DFT results

According to DFT-r2SCAN, Ti6Sn2As in P-62m has a bare conduction-electron plasma energy Ep of 2.14 eV, a lowest principal unscreened plasma frequency of 1.41 eV, an energy of the lowest-lying plasmon of 17.27 eV, a Q_LSP (−ε′/ε″) at 633 nm of 0.10, an opaque-surface solar absorptance α_sol of 44 % and a fraction of daylight transmitted by a 10-nm-thick film of 30 %.

At the DFT-r2SCAN level, InIr4La in #216 shows a bare conduction-electron plasma energy Ep of 3.30 eV, an energy of the lowest-lying plasmon of 12.97 eV, a Q_LSP (−ε′/ε″) at 633 nm of 0.21, an opaque-surface solar absorptance α_sol of 36 %, a fraction of daylight transmitted by a 10-nm-thick film of 14 % and a mean imaginary part of the interband dielectric function from 800 to 2500 nm of 48.